DFT results

| compound | space group | functional | remark | result |
|---|---|---|---|---|
| HfZrTiNi4As4 | Pm | DFT (r2SCAN) | - | elastic constant (C46) -3.1 GPa |
| Sc3GaTe2 | C2/m | DFT (r2SCAN) | - | elastic constant (C46) 14.7 GPa |
| Y2Ag2Te3Se | Cm | r2SCAN+rVV10 and r2SCAN | - | elastic constant (C11) 99.1 GPa; elastic constant (C12) 17.0 GPa; elastic constant (C13) 37.7 GPa; elastic constant (C22) 93.3 GPa; elastic constant (C23) 42.7 GPa; elastic constant (C33) 68.6 GPa |
| SrMgCr(PO4)2 | P-1 | r2SCAN+U | - | elastic constant (C45) 1.4 GPa; elastic constant (C46) -0.3 GPa; elastic constant (C56) 4.4 GPa |
| Sc5RhIr4 | P4/mmm | DFT (r2SCAN) | - | elastic constant (C11) 266 GPa; elastic constant (C12) 124 GPa; elastic constant (C13) 133 GPa; elastic constant (C33) 257 GPa; elastic constant (C44) 82.0 GPa; elastic constant (C66) 83.2 GPa |
| Ba3GaS4Cl | Pnma | r2SCAN+rVV10 | - | elastic constant (C11) 68.9 GPa; elastic constant (C12) 30.1 GPa; elastic constant (C13) 29.3 GPa; elastic constant (C22) 91.6 GPa; elastic constant (C23) 35.1 GPa; elastic constant (C33) 66.3 GPa |
| ZrNi4Pt | F-43m | DFT (r2SCAN) | - | elastic constant (C11) 344 GPa; elastic constant (C12) 154 GPa; elastic constant (C44) 110 GPa |
| Zr5TaFe4 | P4/mmm | DFT (r2SCAN) | - | elastic constant (C11) 228 GPa; elastic constant (C12) 64.6 GPa; elastic constant (C13) 80.0 GPa; elastic constant (C33) 202 GPa; elastic constant (C44) 37.6 GPa; elastic constant (C66) 40.8 GPa |
| RhAsP | P21 | DFT (r2SCAN) | - | elastic constant (C44) 93.6 GPa; elastic constant (C55) 84.8 GPa; elastic constant (C66) 112 GPa; elastic constant (C15) 16.8 GPa; elastic constant (C25) -16.2 GPa; elastic constant (C35) -38.4 GPa |
| HfAg4Zn5 | P4/mmm | DFT (r2SCAN) | - | elastic constant (C11) 136 GPa; elastic constant (C12) 96.1 GPa; elastic constant (C13) 101 GPa; elastic constant (C33) 120 GPa; elastic constant (C44) 68.7 GPa; elastic constant (C66) 54.1 GPa |
| SrCoAs2O7 | P21/c | r2SCAN+U | - | elastic constant (C46) -8.3 GPa |
| ScMg3Pt12 | P4/mmm | DFT (r2SCAN) | - | elastic constant (C11) 295 GPa; elastic constant (C12) 167 GPa; elastic constant (C13) 167 GPa; elastic constant (C33) 290 GPa; elastic constant (C44) 114 GPa; elastic constant (C66) 115 GPa |
| La2NiRh2Si3 | Amm2 | DFT (r2SCAN) | - | elastic constant (C11) 213 GPa; elastic constant (C12) 95.1 GPa; elastic constant (C13) 90.5 GPa; elastic constant (C22) 208 GPa; elastic constant (C23) 82.7 GPa; elastic constant (C33) 189 GPa |
| Ti2Nb3Si4 | P21/c | DFT (r2SCAN) | - | elastic constant (C46) -2.9 GPa |
| Ag2ZnSiO4 | I-4 | DFT (r2SCAN) | - | elastic constant (C11) 146 GPa; elastic constant (C12) 122 GPa; elastic constant (C13) 104 GPa; elastic constant (C33) 122 GPa; elastic constant (C44) 11.4 GPa; elastic constant (C66) 29.9 GPa |
| C12H14FeN4O6 | P-1 | r2SCAN+rVV10 | - | elastic constant (C44) 11.1 GPa; elastic constant (C55) 21.1 GPa; elastic constant (C66) 9.9 GPa; elastic constant (C14) 10.4 GPa; elastic constant (C15) -17.0 GPa; elastic constant (C16) -12.1 GPa |
| NiRh4ZnGa2 | P4/mmm | DFT (r2SCAN) | - | elastic constant (C11) 356 GPa; elastic constant (C12) 124 GPa; elastic constant (C13) 167 GPa; elastic constant (C33) 308 GPa; elastic constant (C44) 119 GPa; elastic constant (C66) 70.5 GPa |
| InGeF7 | P21 | DFT (r2SCAN) | - | elastic constant (C46) 7.9 GPa |
| C12H40As2Mn3N8S8 | P-1 | r2SCAN+rVV10 | - | elastic constant (C24) -0.3 GPa; elastic constant (C25) -1.2 GPa; elastic constant (C26) -0.6 GPa; elastic constant (C34) -1.4 GPa; elastic constant (C35) -1.3 GPa; elastic constant (C36) 2.4 GPa |
| Tm2Mo3Si4 | P21/c | DFT (r2SCAN) | - | elastic constant (C44) 105 GPa; elastic constant (C55) 104 GPa; elastic constant (C66) 127 GPa; elastic constant (C15) 1.3 GPa; elastic constant (C25) -10.5 GPa; elastic constant (C35) 5.4 GPa |
| Nb2O2(Se2O5)(SeO3)2 | Pc | DFT (r2SCAN) | - | elastic constant (C46) -5.8 GPa |
| BaTe2 | C2/m | r2SCAN+rVV10 | elastically unstable | elastic constant (C46) -18.0 GPa |
| Sr5Ge2Te2 | Cmce | r2SCAN+rVV10 | - | elastic constant (C44) 28.4 GPa; elastic constant (C55) 26.5 GPa; elastic constant (C66) 18.3 GPa |
| La2Y4Ge3O2 | I4/mmm | DFT (r2SCAN) | - | elastic constant (C11) 162 GPa; elastic constant (C12) 70.0 GPa; elastic constant (C13) 34.8 GPa; elastic constant (C33) 146 GPa; elastic constant (C44) 37.3 GPa; elastic constant (C66) 71.2 GPa |
| TiVMo2O6 | R3 | r2SCAN+U | - | elastic constant (C15) -7.1 GPa |
| La2Fe2C3 | C2/m | DFT (r2SCAN) | - | elastic constant (C46) 4.5 GPa |
| BaLuCuFeO5 | P4mm | r2SCAN+U and HSE06 | - | elastic constant (C11) 281 GPa; elastic constant (C12) 168 GPa; elastic constant (C13) 71.6 GPa; elastic constant (C33) 103 GPa; elastic constant (C44) 50.5 GPa; elastic constant (C66) 130 GPa |
| Sc2Co2Si2C | C2/m | DFT (r2SCAN) | - | elastic constant (C46) 3.6 GPa |
| C32H36N2 | P-1 | r2SCAN+rVV10 | - | elastic constant (C44) 3.0 GPa; elastic constant (C55) 8.6 GPa; elastic constant (C66) 5.9 GPa; elastic constant (C14) 2.1 GPa; elastic constant (C15) 2.6 GPa; elastic constant (C16) 1.5 GPa |
| Ni2MnTe3 | P21/m | r2SCAN+rVV10 | - | elastic constant (C46) 2.8 GPa |
| NH4H2PO3 | P21/c | r2SCAN+rVV10 | - | elastic constant (C44) 10.6 GPa; elastic constant (C55) 15.1 GPa; elastic constant (C66) 12.4 GPa; elastic constant (C15) -5.6 GPa; elastic constant (C25) -4.6 GPa; elastic constant (C35) -5.2 GPa |
| YCrSnO6 | Cc | r2SCAN+U | - | elastic constant (C11) 275 GPa; elastic constant (C12) 134 GPa; elastic constant (C13) 97.7 GPa; elastic constant (C22) 292 GPa; elastic constant (C23) 104 GPa; elastic constant (C33) 171 GPa |